DFT (r2SCAN) gives bodieite (Bi2O10STe2) a mean vibrational wavenumber of the Bi sublattice of 97 1/cm, a mean vibrational wavenumber of the Te sublattice of 185 1/cm, a mean vibrational wavenumber of the S sublattice of 659 1/cm and a mean vibrational wavenumber of the O sublattice of 433 1/cm.
DFT (r2SCAN) gives LaO20Zr9 (P1, #1) a second-order elastic constant C44 of 49.4 GPa, a second-order elastic constant C55 of 98.4 GPa, a second-order elastic constant C66 of 93.8 GPa, a second-order elastic constant C14 of 15.4 GPa, a second-order elastic constant C15 of 5.6 GPa and a second-order elastic constant C16 of 15.2 GPa.
BLYP gives Al5CuS2Se6 (R3m, #160) a directionally averaged hole effective mass (harmonic mean) of 0.877 m0.
r2SCAN+SOC gives the neutral Ca vacancy (V_Ca) in CaLa2Pd2 (P4/mbm, #127) (supercell size: 30 atoms, reference: pure elements) (remark: doubtful: it includes the strain energy of another functional's geometry) an E_f of 1.10 eV.
Measurements on FeSi2 (Cmce) find a thermal conductivity of 12.2 W/(m K) (polycrystal, 293 K). Boltzmann equation in r2SCAN gives FeSi2 (Cmce) a wave-like tunneling fraction of the lattice thermal conductivity at room temperature from the Boltzmann transport equation with r2SCAN of 2.73 %, a ratio of κ_L in the most conductive direction to that in the least conductive at room temperature (Boltzmann transport, r²SCAN) of 1.02, a smallest eigenvalue of the κ_L tensor at room temperature (r2SCAN-BTE) of 26.58 W/mK, a ⟨Γ/ω⟩ (phonon BTE, r2SCAN, 300 K) of 0.32 %, an average κ_L at room temperature (BTE, r2SCAN) of 26.91 W/mK and an average lattice thermal conductivity at room temperature for a grain size of 50 nm (r2SCAN) of 13.2 W/mK.
DFT (r2SCAN) gives V4GaC2Sb (P-6m2) a second-order elastic constant C11 of 282 GPa, a second-order elastic constant C12 of 101 GPa, a second-order elastic constant C13 of 107 GPa, a second-order elastic constant C33 of 260 GPa and a second-order elastic constant C44 of 60.2 GPa.
r2SCAN+rVV10 with HSE06 band edges gives Nb at the W position (Nb_W) in MoSe6W2 (P-6m2, #187) (at the allowed chemical potentials that minimize its formation energy) an energy of defect formation with the Fermi level at the gap centre of -0.18 eV.
DFT (r2SCAN) gives Rb4IO6 (R-3c) an EFG tensor eigenvalue V_zz for I of -0.80 ×10²¹ V/m², a η of the EFG at I of 0.00, a size of the I NMR quadrupolar coupling C_Q of 13.3 MHz, a highest-frequency I NQR line of 3.99 MHz, an EFG tensor eigenvalue V_zz for O of 12.2 ×10²¹ V/m² and a η of the EFG at O of 0.71.
r2SCAN+rVV10 with HSE06 band edges predicts that Na on Ge's site in α-GeTe (R3m) (in the growth that favours it most) has a defect formation energy of the 0 charge state for E_F at the valence band edge of 0.21 eV and a defect formation energy of the -1 charge state for E_F at the valence band edge of 0.21 eV.
hybrid DFT (HSE06) predicts that C on N's site in Ga3AlN4 (Pm) (site 1a at 0.88 0 0.67) has a transition level ε(0/+1) measured from the VBM of 0.39 eV, a transition level ε(0/+1) measured down from the CBM of 3.33 eV, a transition level ε(-1/0) measured from the VBM of 1.06 eV and a transition level ε(-1/0) measured down from the CBM of 2.65 eV.
hybrid DFT (HSE06) predicts that AsSbSe2Te (R3m, #160) has a computed band gap E_g of 0.48 eV.
DFT-PBEsol predicts that La3Ni2Pd (P4/mmm, #123) has a computed band gap E_g of 0.00 eV.